Simulation summary

Q: What does r²SCAN give for MnNiP (Pnma)?
A: The avg. Bader vol. (Mn) is 10.1 Å^3, the avg. Bader vol. (Ni) is 10.6 Å^3 and the avg. Bader vol. (P) is 15.0 Å^3.